Calculated properties

formula & space group & case & theory & result \\
\hline
RaMnN2 & Cmce & - & r²SCAN+SOC & m$_{orb}$(Mn) for M ∥ b -0.010 Bohr magnetons \\
La$_{2}$Pt$_{4}$Ga$_{3}$Ge & P-4m2 & - & r2SCAN & principal EFG component V$_{zz}$ at the La site 4.16 ×10²¹ V/m²; η$_{Q}$(La) 0.31; absolute value of the nuclear quadrupole coupling constant of lanthanum 20.7 MHz; highest nuclear quadrupole resonance frequency of lanthanum 4.40 MHz; principal EFG component V$_{zz}$ at the Ge site -4.97 ×10²¹ V/m²; η$_{Q}$(Ge) 0.00 \\
BaAg2Ga3 & P6/mmm & - & PBEsol & V/N 20.8 Å³ per atom \\
ZrTi$_{3}$O$_{8}$ & P-4m2 & neutral point defect $\mathrm{v_{Ti}}$ (site 2 of 2), periodic cell with 48 atoms & r2SCAN & net spin magnetization integrated over the cell 4 Bohr magnetons; maximum local spin moment 0.830 Bohr magnetons \\
V(100) (Im-3m) with a NbAs(001) (I4$_{1}$md) overlayer & - & - & r²SCAN+rVV10 & shortest film–substrate distance 2.57 angstrom \\
Hf$_{3}$Mn$_{2}$In$_{3}$ & P-62m & - & r2SCAN & single-crystal elastic constant C11 148 GPa; single-crystal elastic constant C12 35.6 GPa; single-crystal elastic constant C13 89.2 GPa; single-crystal elastic constant C33 139 GPa; single-crystal elastic constant C44 77.8 GPa \\
MgPt5As & P4/mmm & Cd substituting for Mg, 1 in 4 & OFR2 & substitutional energy 1.68 eV \\
RbTlCoI$_{4}$ & P2$_{1}$/m & - & r²SCAN+U+rVV10 & principal EFG component V$_{zz}$ at the Co site 0.98 ×10²¹ V/m²; η$_{Q}$(Co) 0.81; absolute value of the nuclear quadrupole coupling constant of cobalt 9.94 MHz; highest nuclear quadrupole resonance frequency of cobalt 1.98 MHz \\
zircon-type hafnium(IV) silicate & - & point defect $\mathrm{H_{i}}$ & r²SCAN, against HSE06's band edges & donor transition level below the conduction band minimum 2.64 eV; acceptor ionisation energy (E$_{A}$ − E$_{V}$) 4.61 eV; depth ΔE of the deepest defect level from the closer of E$_{c}$ and E$_{v}$ 2.64 eV; formation energy of H_i⁺ at the VBM relative to H$_{2}$ gas -1.83 eV \\
Ca2Ag & C2/m & - & r2SCAN & average Ca Bader charge 1.03 e; average Ag Bader charge -2.06 e \\
PbFe$_{2}$(SeO$_{3}$)$_{4}$ & P1 & - & r²SCAN+U & principal EFG component V$_{zz}$ at the Pb site 13.0 ×10²¹ V/m²; η$_{Q}$(Pb) 0.32 \\
CeNiC$_{2}$ & Amm2 & - & r2SCAN & G (polycrystalline average) 85.6 GPa; E (polycrystalline average) 213 GPa; isotropic Poisson ratio ν 0.247; C$_{11}$ 194 GPa; C$_{12}$ 66.0 GPa; C$_{13}$ 77.7 GPa \\
YCoTeO$_{6}$ & P-31c & 600 K & r²SCAN+U & lattice contribution to the thermal conductivity 6.8 W/m-K; κ$_{L}$ (isotopically pure) 6.9 W/m-K; phonon thermal conductivity κ$_{ph}$ in grains of size 100 nm 5.0 W/m-K; lattice thermal diffusivity α$_{L}$ 2.2 mm²/s; C$_{V}$/V 3.18 MJ/(m³ K); anharmonic phonon linewidth as a percentage of phonon frequency (weighted by heat capacity) 1.6 \\
K2AsBr5 & I4mm & - & r²SCAN+rVV10 shifted to the HSE06 gap & direct absorption edge (α = 1 μm⁻¹) 3.60 eV; computed onset energy in excess of the band gap E$_{g}$ 0.26 eV; direct absorption edge (α = 10 μm⁻¹) 3.65 eV; absorption coefficient at 589 nm from direct transitions 0.00 per μm; η$_{max}$ of an ideal 0.5 μm thick solar cell (direct transitions only) 0.8 % \\
Y4Ge3 & I-43d & - & r2SCAN & imaginary part of the dielectric constant due to interband transitions at 3 eV 10; imaginary part of the dielectric constant due to interband transitions at 5 eV 8.7 \\
RbK2TbV2O8 & P-3m1 & - & r2SCAN & B/G ratio 1.71; longitudinal wave velocity 4.80 km s⁻¹; transverse elastic wave velocity v$_{t}$ 2.75 km s⁻¹; mean sound speed 3.05 km s⁻¹; Debye characteristic temperature 355 K; minimal lattice thermal conductivity (k$_{min}$) 0.88 W/m-K \\